Calculated properties

| Formula | Space group | Theory | Result |
|---|---|---|---|
| orthorhombic Sr$_2$Si(100) on rhombohedral SrCN$_2$(11$\bar{2}$0) | - | r²SCAN+rVV10 | work of separation (WoS) 0.757 J/m2; minimum atom–atom distance between film and substrate 2.54 Å; interfacial dipole 0.533 eV |
| B2 In2 Mg1 O6 | P$\bar{1}$, No. 2 | DFT (r2SCAN) | elastic stiffness constant C$_{24}$ -1.9 GPa; elastic stiffness constant C$_{25}$ -16.5 GPa; elastic stiffness constant C$_{26}$ -8.9 GPa; elastic stiffness constant C$_{34}$ -2.8 GPa; elastic stiffness constant C$_{35}$ -8.6 GPa; elastic stiffness constant C$_{36}$ -6.8 GPa |